With DD-r2SCANH with spin-orbit coupling, we obtain for monoclinic indium vanadate (C2/m) a DD-r²SCANH E$_g$(min. direct) − E$_g$(fundamental) of 0.12 eV.